hcp erbium metal was studied in DFT-r2SCAN, where its unit-cell volume equals 62.24 Å³ and its number of atoms in the cell equals 2.
Within DFT-r2SCAN, KWO3 in Pm-3m, cubic is found to have a cell volume (Z = 1) of 60.40 Å³.